Calculated properties

| Formula | Space group | Functional | Remark | Result |
|---|---|---|---|---|
| orthorhombic CuAl$_{7}$ | Pmmm, no. 47 | HSE06 | - | conventional cell volume (8 atoms) 125.6 Å³ |
| hexagonal ZnMoN$_{2}$ | P$\bar{6}$m2, no. 187 | r2SCAN | - | unit cell volume (4 atoms) 39.48 Å³; volume per atom 9.870 Å³ |
| tetragonal CoNbO$_{4}$ | I4$_{1}$md, no. 109 | r²SCAN+U | - | unit cell volume 246.5 Å³; number of formula units Z 4 |
| orthorhombic Ga(SH)S | Pna2$_{1}$, no. 33 | r²SCAN+rVV10 | - | unit cell volume (16 atoms) 299.2 Å³ |
| monoclinic ordered Hf$_{0.5}$Ti$_{0.5}$VO$_{4}$ | Pm, no. 6 | SevenNet-l3i5 (machine-learned potential) | - | unit-cell volume 214.4 Å³; number of atoms in the cell 12 |
| tetragonal ordered Mg$_{0.5}$Cd$_{0.25}$Zn$_{0.25}$S | P$\bar{4}$m2, no. 115 | MACE-MPA-0 (machine-learned potential) | - | volume of the unit cell (8 atoms) 185.1 Å³ |
| RbKSe | F-43m | r²SCAN+rVV10 | - | volume of the unit cell (Z = 4) 478.0 Å³; volume per atom 39.83 Å³ |
| Nb$_{4}$AlC$_{3}$ MAX phase | - | PBE | - | unit cell volume 208.1 Å³; number of formula units Z 2 |
| monoclinic K$_{2}$GaBC$_{2}$ | C2/m, no. 12 | HSE06 | - | volume of the conventional unit cell 352.8 Å³; number of atoms in the cell 24; volume per atom 14.70 Å³ |
| tetragonal SrCuCl$_{4}$ | I4/mcm, no. 140 | PBEsol | not the ground state | unit cell volume 578.5 Å³; number of atoms in the cell 24; volume per atom 24.10 Å³ |
| Li2ZrTeO6 | R3 | PBEsol | - | unit cell volume (hexagonal axes, Z = 3) 322.5 Å³ |
| monoclinic NaBiMn$_{2}$Cl$_{8}$ | P2/m, no. 10 | r²SCAN+U+rVV10 | - | cell volume V (Z = 1) 294.8 Å³ |
| NaAgCl3 | Cc | HSEsol | - | cell volume 481.0 Å³; number of formula units Z 4 |
| rhombohedral CaTi$_{3}$N$_{4}$ | R$\bar{3}$m, no. 166 | PBEsol | - | unit cell volume (hexagonal axes) 245.0 Å³; number of atoms in the cell 24; volume per atom 10.21 Å³ |
| GeSi6C3 | R3m | r²SCAN+rVV10 | - | conventional cell volume (hexagonal axes, 30 atoms) 424.5 Å³ |
| WMnAl | I4mm | r2SCAN | - | volume of the unit cell (Z = 2) 80.50 Å³; volume per atom 13.42 Å³ |
| cubic NiGe | P2$_{1}$3, no. 198 | r2SCAN | - | volume of the unit cell (Z = 4) 101.9 Å³ |
| B2 ScZn | Pm$\bar{3}$m, no. 221 | LDA+U | - | unit cell volume (Z = 1) 34.67 Å³ |
| Ni2ScO4 | I41/a | r2SCAN | - | unit cell volume (Z = 4) 266.6 Å³ |
| cubic Li$_{6}$NiCl$_{8}$ | Fm$\bar{3}$m, no. 225 | r2SCAN | - | cell volume 1059 Å³; number of atoms in the cell 60; volume per atom 17.65 Å³ |
| tetragonal Al$_{3}$NSb$_{2}$ | I$\bar{4}$m2, no. 119 | PBE | - | unit cell volume (Z = 2) 259.0 Å³; volume per atom 21.58 Å³ |
| monoclinic GaAl$_{2}$AsSb$_{2}$ | Cm, no. 8 | r²SCAN+SOC | - | unit cell volume 323.5 Å³; number of formula units Z 2 |
| SrNi2Zn2 | Fmmm | MACE-MPA-0 (machine-learned potential) | - | cell volume V 364.6 Å³; number of formula units Z 4 |
| BiSeO2 | P-1 | r²SCAN+rVV10 | - | cell volume V (Z = 12) 841.0 Å³; volume per atom 17.52 Å³ |
| RuCo2Si4 | R-3m | HSE06 | - | cell volume (hexagonal axes) 269.8 Å³; number of atoms in the cell 21 |
| rhombohedral BaCu$_{2}$In | R$\bar{3}$m, no. 166 | LDA | - | cell volume (hexagonal axes, Z = 3) 280.5 Å³ |
| HfSnO4 | Cm | r2SCAN | - | volume of the unit cell 343.2 Å³; number of atoms in the cell 24; volume per atom 14.30 Å³ |
| trigonal TlGeSbBr$_{6}$ | P312, no. 149 | revTPSS | - | conventional cell volume (Z = 1) 325.0 Å³ |
| tetragonal Zr$_{3}$Ru$_{2}$Pb$_{2}$ | I4/mmm, no. 139 | PBEsol | - | unit cell volume (Z = 2) 292.6 Å³; volume per atom 20.90 Å³ |
| orthorhombic Be(NH$_{2}$)Br | P222$_{1}$, no. 17 | r²SCAN+rVV10 | - | unit cell volume (Z = 2) 124.3 Å³; volume per atom 12.43 Å³ |
| rhombohedral SrHfP$_{2}$ | R$\bar{3}$m, no. 166 | r2SCAN | - | volume of the unit cell (hexagonal axes, Z = 3) 272.8 Å³; volume per atom 22.73 Å³ |
| trigonal LiTl$_{3}$Co$_{2}$Cl$_{8}$ | P$\bar{3}$m1, no. 164 | r²SCAN+U+rVV10 | - | cell volume V (14 atoms) 366.9 Å³ |